Within r²SCAN+rVV10, γ′-Cu3Al(100)/orthorhombic GdAlO3(110) is found to have a shortest nearest-neighbor distance across the interface of 1.83 Å and an interface dipole of 1.52 eV.

Within r²SCAN+rVV10 shifted to the HSE06 gap, C26H29NO6 [P1] is found to have a long-wavelength index of refraction of 1.72, an electronic contribution to the dielectric constant of 2.95, an optical constant n at 589 nm of 1.75, a birefringence in the long-wavelength limit of 0.110, an optical birefringence at 589 nm of 0.126 and a Vd of 32.

Within DFT-r2SCAN, the Zr-Co-Sn compound ZrCo2Sn2 [Pmmn] is found to have an average Bader charge of Zr of 1.46 e, an average Bader charge of Co of -0.71 e and an average Bader charge of Sn of -0.01 e.

Within DFT-r2SCAN, the Hf-Pd-In compound HfPd9In2 [P4/mmm] is found to have a bulk modulus of 168 GPa.

Within r²SCAN+rVV10, I41/amd HfSiO4(100) on C2/c Y2SiO5(10-1) is found to have an ideal work of separation of 1.81 J/m², a shortest nearest-neighbor distance across the interface of 2.12 Å and an interface dipole of 1.61 eV.

ZnScInSe3 (zinc scandium indium selenide) [P21/m] was studied in r²SCAN+rVV10, where its electron effective mass equals 0.74 m_e.

the Ca-Co-Ga compound Ca3Co4Ga2 [C2/m] was studied in DFT-r2SCAN, where its density of states at the Fermi level equals 0.36 per eV per atom.

the Mg-Au-Sn compound MgAu2Sn [Cmcm] was studied in DFT-r2SCAN (remark: metallic, and in good metals electrons carry most of the heat), where its B/G equals 4.78, its longitudinal wave velocity equals 3.13 km s⁻¹, its transverse sound velocity equals 1.27 km s⁻¹, its average sound velocity equals 1.43 km s⁻¹, its θD equals 158 K and its minimum phonon thermal conductivity equals 0.43 W m-1 K-1.

Within PBEsol+DMFT, NiSi2 [Fm-3m] is found to have a maximum dynamically screened moment of a d shell in the paramagnetic state of 0.016 Bohr magnetons, a largest unscreened (instantaneous) d-shell local moment of 0.973 Bohr magnetons and an effective mass enhancement of 1.062.

Within DFT-r2SCAN, CaMg2Au2Ga2 [R-3m] is found to have an unscreened free-electron (Drude) plasma energy of 5.74 eV, a minimum Drude plasma frequency over polarization directions of 5.01 eV, a lowest plasmon energy ħω_pl of 12.51 eV, a −Re(ε)/Im(ε) at a wavelength of 633 nm of 1.2, a solar energy absorption of an opaque layer of 34 % and a T_lum (film thickness 10 nm) of 50 %.

R-3m NaN3(01-12) on F-43m GaAs(100) was studied in r²SCAN+rVV10, where its ideal work of separation equals 0.380 J/m², its shortest nearest-neighbor distance across the interface equals 2.23 Å and its interface dipole equals -1.41 eV.

Within DFT-r2SCAN, La4RuCu [C2/c] is found to have a La 5d electron count per atom (filled states) of 2.2, an occupied La 5d band center relative to the Fermi level of -1.58 eV, a La 4f electron count per atom (filled states) of 0.2, an occupied La 4f band center relative to the Fermi level of -1.70 eV, a Ru 4d electron count per atom (filled states) of 7.3 and an occupied Ru 4d band center relative to the Fermi level of -2.34 eV.

Within r²SCAN+rVV10, Sr4Bi2S [I4/mmm] is found to have a S quadrupolar coupling magnitude of 7.75 MHz and a highest S NQR frequency of 3.87 MHz.

V7As4 (vanadium arsenide) [C2/m] was studied in DFT-r2SCAN, where its average Bader charge of V equals 0.85 e and its average Bader charge of As equals -1.48 e.

Within DD-RSH-CAM, S vacancy in BiGaIr2S6 [P21/m] (site 2e at 0.05 0.25 0.8) (remark: further charges may be stable) is found to have a (+/0) level relative to the valence band maximum of 0.20 eV, a (+/0) level's depth below the conduction band minimum of 1.55 eV, a (0/2-) level relative to the valence band maximum of 1.00 eV and a (0/2-) level's depth below the conduction band minimum of 0.75 eV.

Within r²SCAN shifted to the HSE06 gap, Cl1 Cs1 O3 [R3m] is found to have a direct optical absorption onset E_onset at 1 μm⁻¹ of 6.99 eV, a calculated absorption edge offset above Eg of 0.00 eV, a direct optical absorption onset E_onset at 10 μm⁻¹ of 7.24 eV, an absorption coefficient at 589 nm from direct transitions of 0.00 per μm and an ideal solar conversion efficiency of a 0.5 micron thick PV cell without phonon-assisted absorption of 0.0 %.